At the DFT-r2SCAN level, Ga₂VTi₃ (#164) shows a unit-cell volume of 93.18 Å³ and a number of atoms in the cell of 6.

At the DFT-r2SCAN level, Al₂SeO₆ (#58) shows a unit-cell volume of 169.4 Å³ and a number of atoms in the cell of 18.

At the r²SCAN+D4 level, SbI3Br2Cl6 (P-1) shows a unit-cell volume of 406.2 Å³ and a number of formula units Z of 1.

According to DFT-r2SCAN, CuCoW₂Nb₄ (#166) has a unit-cell volume (hexagonal axes) of 384.4 Å³ and a number of atoms in the cell of 24.

According to AM05, AlCu (#221) has a unit-cell volume (Z = 1) of 25.88 Å³.

According to DFT-HSE06, NbTaRb₂S₆ (#44) (remark: doubtful: the cells may differ in a second way, such as a distortion that only some of them made, so their differences needn't come from the stated change) has a unit-cell volume of 558.9 Å³ and a number of formula units Z of 2.

According to PET-OMat-S (machine-learned potential), Zn₂AuLaSi (#44) has a unit-cell volume of 196.9 Å³, a number of formula units Z of 2 and a volume per atom of 19.69 Å³.

According to DFT-HSE06, MnHf₂CrZr₂ (#63) (remark: doubtful: it relaxed to a cell whose proportions differ from the given one's by over 8%) has a unit-cell volume of 454.9 Å³ and a number of formula units Z of 4.

According to DFT-PBEsol, Ru₂TiHfO₈ (#10) has a unit-cell volume of 131.2 Å³ and a number of formula units Z of 1.

According to MACE-MPA-0 (machine-learned potential), Pt₄Sc₄GdLaMg₂ (#12) has a unit-cell volume (Z = 2) of 518.1 Å³.

At the DFT-r2SCAN level, Sr3In3Ge2TaO14 (P321) shows a unit-cell volume (Z = 1) of 341.7 Å³.

At the DFT-r2SCAN level, W₈Zn₇Sr₁₆BaO₄₈ (#2) shows a unit-cell volume (80 atoms) of 1035 Å³.

According to MACE-MPA-0 (machine-learned potential), In₃Ag₅Cu₂ (#6) has a unit-cell volume of 192.8 Å³, a number of atoms in the cell of 10 and a volume per atom of 19.28 Å³.

At the DFT-PBE level, rock salt ZrC (#225) shows a unit-cell volume of 105.3 Å³ and a number of atoms in the cell of 8.

According to MACE-MPA-0 (machine-learned potential), Ti7Ru (I4/mmm) has a unit-cell volume (16 atoms) of 261.7 Å³.

At the DFT (LDA) level, Ga₅N₂PAs₂ (#8) shows a unit-cell volume of 333.5 Å³ and a number of atoms in the cell of 20.

At the DFT-r2SCAN level, Cu3Ti-type SnCu₃ shows a unit-cell volume (8 atoms) of 112.2 Å³.

According to SevenNet-l3i5 (machine-learned potential), VTa₂CN₂ (#156) has a unit-cell volume of 62.30 Å³ and a number of formula units Z of 1.

At the rev-vdW-DF2 level, zircon-type VLuO₄ (#141) shows a unit-cell volume of 309.6 Å³, a number of formula units Z of 4 and a volume per atom of 12.90 Å³.

According to r²SCAN+rVV10, CrRb₂Br₄ (#139) has a unit-cell volume of 460.4 Å³ and a number of formula units Z of 2.

According to PET-OMat-S (machine-learned potential), Zn₄Ni₃Cu (#139) has a unit-cell volume of 195.6 Å³ and a number of formula units Z of 2.

At the rVV10 level, MnBiO₃ (#15) shows a unit-cell volume (Z = 8) of 501.2 Å³.

According to rVV10, ZrTeFI (R3m) has a unit-cell volume (hexagonal axes, Z = 3) of 308.8 Å³ and a volume per atom of 25.73 Å³.

At the PET-MAD-S 1.6 (machine-learned potential) level, Ag₂RbKSe₂ (#99) shows a unit-cell volume of 164.1 Å³ and a number of formula units Z of 1.

According to r²SCANh, Bi₂SrO₆ (#162) has a unit-cell volume of 142.7 Å³ and a number of atoms in the cell of 9.

At the r²SCAN+D3(BJ) level, C4H4N8O2 (P21/c) shows a unit-cell volume (36 atoms) of 352.9 Å³.

At the r²SCAN+rVV10 level, Ni₂NbTeSe₂ (#11) shows a unit-cell volume (Z = 2) of 252.6 Å³.

According to MACE-MPA-0 (machine-learned potential), Y2SnN (R-3m) has a unit-cell volume (hexagonal axes) of 252.1 Å³ and a number of formula units Z of 3.

According to r²SCAN+rVV10, La₄AsSe₂S (#10) has a unit-cell volume of 221.9 Å³, a number of atoms in the cell of 8 and a volume per atom of 27.74 Å³.

According to DFT-r2SCAN, Pt₄Pd₃Rh (#139) has a unit-cell volume (16 atoms) of 239.5 Å³.

At the DFT-r2SCAN level, ZrNiPd2 (P4/mmm) shows a unit-cell volume of 60.04 Å³, a number of formula units Z of 1 and a volume per atom of 15.01 Å³.

At the r²SCAN+rVV10 level, Ta₂TiC₂ (#71) shows a unit-cell volume of 126.3 Å³ and a number of formula units Z of 2.